Ti$_4$ZrPb$_5$O$_{15}$ (Cmm2, No. 35) | HSE06 | calculated density 7.55 g/cc | formation energy with respect to competing phases 16 meV atom⁻¹
NiFeAs$_6$ (Pn$\bar{3}$, No. 201) | r²SCAN | calculated density 6.70 g/cc | formation energy with respect to competing phases -47 meV atom⁻¹ | cohesive energy 3.53 eV atom⁻¹ | total density of states (TDOS) at E$_F$ 0.01 per eV per atom